Q: What does r2SCAN+rVV10 give for MgGa2I8 (C2/m)?
A: The F$_{vib}$ including zero-point energy at 50 K is 17 meV per atom, the F$_{vib}$ including zero-point energy at 100 K is 7 meV per atom, the F$_{vib}$ including zero-point energy at 200 K is -27 meV per atom, the F$_{vib}$ including zero-point energy at 298 K is -72 meV per atom, the F$_{vib}$ including zero-point energy at 600 K is -256 meV per atom and the F$_{vib}$ including zero-point energy at 1000 K is -559 meV per atom.

Q: What does r²SCAN give for In$_{2}$GaP$_{3}$ (#71)?
A: The mean atomic volume is 19.4 Å^3/atom.

Q: What does r2SCAN+rVV10 give for AgAlTe$_{2}$ (#122)?
A: The mean Ag on-site force constant is 52 N/m, the mean Al on-site force constant is 135 N/m and the mean Te on-site force constant is 121 N/m.

Q: What does HSE give for an Ag atom occupying a Rh lattice site (Ag$_{\mathrm{Rh}}$) in ScRh$_{2}$Ni (#123) (1/16 substitution)?
A: The average DOS within approximately ±0.4 eV of the Fermi level is 0.698 states/eV per atom.

Task: estimate the r²SCAN result for rocksaline MgWN$_{2}$.
Answer: magnetic moment per atom 0.00 μ_B/atom

Q: What does r2SCAN+rVV10 give for ferroelectric orthorhombic HfO$_{2}$(210)/Mo$_{2}$N(101), which rearranged (remark: an idealized interface; this method failed its lab check)?
A: The inverse areal capacitance of the interface with ions free to relax is 0.4 m²/F and the interface contribution to EOT (relaxed ions) is 0.1 angstrom.

Q: What does r2SCAN+rVV10 give for C$_{14}$H$_{10}$N$_{4}$O$_{3}$ (#2)?
A: The heat of formation is -0.07 eV per atom.

Task: estimate the r2SCAN+rVV10 result for Bi$_{2}$Te$_{3}$ (#12) (remark: elastically unstable).
Answer: stiffness matrix element C$_{11}$ 41.4 GPa, stiffness matrix element C$_{12}$ 12.1 GPa, stiffness matrix element C$_{13}$ 14.7 GPa, stiffness matrix element C$_{22}$ 71.0 GPa, stiffness matrix element C$_{23}$ 19.4 GPa and stiffness matrix element C$_{33}$ 25.5 GPa